First-principles data

r2SCAN run on Cu2IrNi5 [Immm, No. 71] finished: unit cell volume (Z = 2) = 180.8 Å³
r2SCAN run on B2CrRu5Sc2 [P4/mbm, No. 127] finished: unit cell volume = 256.6 Å³, number of formula units Z = 2
LDA run on 1T-chromium diselenide finished: unit cell volume (3 atoms) = 54.78 Å³, volume per atom = 18.26 Å³
LDA run on L12 Co3Ta [Pm-3m, No. 221] finished: unit cell volume (Z = 1) = 45.14 Å³, volume per atom = 11.28 Å³
r2SCAN run on NiPt3 [Cmmm] finished: unit cell volume = 115.4 Å³, number of atoms in the cell = 8
PBEsol run on ordered Li3Sb0.75As0.25 [Pm-3m, No. 221] finished: unit cell volume = 261.4 Å³, number of atoms in the cell = 16
PBE run on NbN [P63mc] finished: unit cell volume = 52.85 Å³, number of formula units Z = 2, volume per atom = 13.21 Å³
r2SCAN run on BiCsMoSe5 [P2_1, No. 4] finished: unit cell volume (32 atoms) = 1020 Å³, volume per atom = 31.88 Å³